Calculated properties

* RbNaPoCl6 [P312]: r²SCAN+rVV10 Vzz(Rb) -0.91 ×10²¹ V/m², EFG asymmetry parameter η at the Rb site 0.00, modulus of the rubidium nuclear quadrupole coupling e²Qq/h 2.93 MHz, highest-frequency Rb NQR line 1.46 MHz, Vzz(Na) 0.165 ×10²¹ V/m², EFG asymmetry parameter η at the Na site 0.00
* beryllium telluride (BeTe) [F-43m], native beryllium interstitial, defect formation energy minimized over growth conditions: r²SCAN with HSE06 band edges formation energy with the Fermi level at midgap 3.64 eV
* Sr3BiN(110)/Ba3MgNb2O9(11-20): r²SCAN+rVV10 work of separation W_sep 0.74 J/m2, shortest interfacial contact distance 2.48 angstrom
* CuCrSnS4 [Imma]: r2SCAN modulus of rigidity 46 GPa, Young's modulus 116 GPa
* FeTh2Se5 [C2/c]: r²SCAN and HSE06 ε_inf 8.99, ionic dielectric constant 14.4, refractive index 3.00, birefringence 0.107, reflectance in the transparent region below the gap 0.250, electronic polarizability 34.3 Å³ per formula unit
* Zn4B6O12Se [I-43m]: r2SCAN (remark: signs depend on the cell's orientation) ionic contribution to the electro-optic coefficient r41 0.70 pm/V
* SrAg4Au2 [Cmmm]: r2SCAN bulk modulus B0 79 GPa
* Ta2W3 [R-3m]: PBEsol min. optical phonon freq. at Γ (imag. as negative) 158.2 cm⁻¹
* CrSe3 [P2_1/c]: HSE06 calculated band gap energy Eg of the free-standing monolayer 1.71 eV
* NaBa2CeS4 [P2/m]: r²SCAN+rVV10 NN Ce–S separation 2.86 angstrom, NN Na–S separation 2.96 angstrom, NN Ba–S separation 3.10 angstrom
* Al4P2AsSb [Amm2], +1.5% biaxial strain in the (001) plane: r2SCAN (remark: without LO-TO splitting) maximum zone-center phonon frequency (no LO-TO splitting) 406 cm⁻¹
* KErTe2 [R-3m]: r²SCAN+rVV10 in-plane (ab) hole effective mass 0.36 m0, effective mass of holes in the c direction 2.3 m0
* Mg6SiCTe2 [Fm-3m]: r2SCAN theoretical density 3.458 g/cm3, ⟨dNN⟩ 2.454 angstrom, unit cell dimension a 9.463 angstrom, mean interatomic distance between carbon and its 6 nearest neighbouring atoms 2.185 angstrom, mean interatomic distance between silicon and its 6 nearest neighbouring atoms 2.546 angstrom
* RbPbI3 [Pnma]: r²SCAN+rVV10 11 component of the elastic stiffness tensor in Voigt notation 19.4 GPa, 12 component of the elastic stiffness tensor in Voigt notation 15.0 GPa, 13 component of the elastic stiffness tensor in Voigt notation 12.1 GPa, 22 component of the elastic stiffness tensor in Voigt notation 27.5 GPa, 23 component of the elastic stiffness tensor in Voigt notation 11.8 GPa, 33 component of the elastic stiffness tensor in Voigt notation 27.8 GPa
* Ta3C2N [R-3m], spin-orbit: if heavy: Ziman's formula (on r²SCAN's electron-phonon coupling, with PBEsol's spin-orbit correction) relative increase in electron-phonon resistivity with temperature at 300 K in r²SCAN (spin-orbit correction included, if any) 0.415 % per K
* Ra(111)/Sb2Te2Se(0001): r²SCAN+rVV10 (remark: this method failed a lab check: work of separation) work of separation W_sep 0.80 J/m2